First-principles data

[DFT (r2SCAN)] hexagonal CsMo3S3 (P6_3/m): cell volume per atom = 24.3 Å³/atom
[HSE06+SOC] SrSnS2 (Cm): Seebeck coefficient along the most conductive principal axis at 600 K without doping = -94 μV K⁻¹, Seebeck coefficient along the most conductive principal axis at 900 K without doping = -71 μV K⁻¹, thermoelectric power of the undoped crystal along its second-best conducting axis at 600 K = -18 μV K⁻¹, thermoelectric power of the undoped crystal along its second-best conducting axis at 900 K = -45 μV K⁻¹, thermopower S at 600 K (undoped, direction of third-highest electrical conductivity) = 290 μV K⁻¹, thermopower S at 900 K (undoped, direction of third-highest electrical conductivity) = 205 μV K⁻¹
[HSE06+D3(BJ)] monoclinic PtNb2S4Se2 (C2/m), nanosheet, 1 layer: E_vac − EF = 5.43 eV
[DFT (r2SCAN)] TbBS3 (Pna21) (remark: 4f levels left out): calculated aV (lowest direct gap) = 0.48 eV, bulk modulus B = 61.1 GPa